{"compound": "Ba3SnTeS4", "space_group": "Cmcm, no. 63", "system": "lanthanum atom occupying a barium lattice site (LaBa), 4c position, (x, y, z) = (0, 0.05, 0.25)", "method": "r2SCAN+rVV10 with HSE06 band edges", "luminescence band width at room temperature for capture of a hole by the defect with charge -1 [eV]": 0.48}
{"compound": "HfPd4Sn3", "space_group": "R-3m, no. 166", "system": "using the HfPd4Al3 cell parameters", "method": "r2SCAN meta-GGA", "reflectance (589 nm) [%]": 53.76, "refractive index at a wavelength of 589 nm": 3.788, "extinction coefficient at 589 nm": 3.137, "refractive index at a wavelength of 193 nm": 2.114, "extinction coefficient at 193 nm": 1.927}
{"compound": "Sr2TaNbN2O4", "space_group": "P4bm, no. 100", "method": "r2SCAN meta-GGA", "remark": "doubtful", "electron band mass [m_e]": 0.58}
{"compound": "Ge2STeSe2", "space_group": "Cm, no. 8", "method": "HSE06+D3(BJ)", "remark": "without LO-TO splitting", "highest optical phonon frequency at Γ [1/cm]": 408}
{"compound": "ThRh3(100) [Pm-3m]/CsBr(100) [Pm-3m], coincidence cell 3", "method": "r2SCAN+rVV10", "remark": "this method failed a lab check: work of separation", "work of separation W_sep [J m⁻²]": 1.14}
{"compound": "amorphous Si69Ca18P13 oxide", "method": "r2SCAN meta-GGA", "remark": "a learned potential made the glass", "zero-frequency dielectric constant": 5.37}
{"compound": "Ga4GeSb2Te", "space_group": "I-42m", "system": "(101) surface, ending in half a plane of Te over Ga, from the bulk band edges", "method": "r2SCAN+rVV10", "valence band maximum below the vacuum level [eV]": 4.88}
{"compound": "manganese diselenide", "space_group": "R-3m, no. 166", "method": "r2SCAN+rVV10", "μ0M [T]": 0.54, "spin polarization ratio at the Fermi level [%]": 92, "measured": "MnSe2 (P-3m1): saturation moment per atom 1.3 μB (monolayer, film, approximate, MBE-grown on GaSe-seeded GaAs)"}
{"compound": "MoFeAs2", "space_group": "Pmc21, no. 26", "method": "r2SCAN + SOC", "Mo orbital magnetic moment (spin quantization axis along a) [Bohr magnetons]": 0.000, "Mo orbital moment for magnetization along the b axis [Bohr magnetons]": -0.005, "Fe orbital moment for magnetization along the b axis [Bohr magnetons]": 0.057}
{"compound": "YMoB4", "space_group": "Pbam, no. 55", "system": "missing boron atom (VB), Wyckoff site 4h, x = 0.21, y = 0.81, z = 0.5", "method": "r2SCAN with HSE06 band edges", "ZPL (h⁺ capture at q = 0) [eV]": 0.29, "relaxation energy for hole capture in charge state 0 [eV]": 0.11, "average phonon energy for hole capture in charge state 0 [meV]": 48, "lower-bound estimate of the Huang–Rhys parameter S for hole trapping in charge state 0": 2.3, "classical hole capture barrier (q = 0) [eV]": 0.07}
{"compound": "SbSBr", "space_group": "Pnma", "method": "PBE0", "calculated Eg^dir [eV]": 3.17, "measured": "band gap 2.2 eV (single crystal, photoconductivity spectrum)"}
{"compound": "ZrPd12Sn3", "space_group": "P4/mmm", "method": "r2SCAN meta-GGA", "density of states at the Fermi level [per eV per atom]": 0.24}
{"compound": "La2Sc2Ge2O", "space_group": "I4/mmm", "method": "r2SCAN meta-GGA", "average Bader volume per La atom [Å³]": 25.9, "average Bader volume per Sc atom [Å³]": 11.2, "average Bader volume per Ge atom [Å³]": 33.3, "average Bader volume per O atom [Å³]": 12.7}
{"compound": "EuNpO4", "space_group": "C2/c, no. 15", "method": "r2SCAN meta-GGA", "enthalpy of formation [eV per atom]": -3.38}
{"compound": "Ag6ZnGa8", "space_group": "R-3", "method": "r2SCAN meta-GGA", "density of states at the Fermi level [per eV per atom]": 0.26}
{"compound": "Mg2ZrPt3", "space_group": "P4/mmm", "method": "r2SCAN meta-GGA", "density of states at the Fermi energy including spin-orbit interaction [per eV per atom]": 0.37, "spin-orbit-corrected cohesive energy E_coh [eV per atom]": 5.00}